First-principles data

With optB88-vdW, we obtain for TiMg intermetallic in P4/nmm (remark: doubtful) a mean Fermi velocity ⟨vF⟩ of 2.969 10⁵ m/s.